Task: estimate the r²SCAN+rVV10 result for Ca3Pt2Bi3 in Cmcm.
Answer: net magnetic moment 0.00 μB per formula unit

Q: What does r²SCAN+U give for RbVCl3 in P63/mmc?
A: The net magnetic moment is 0.00 μB per formula unit.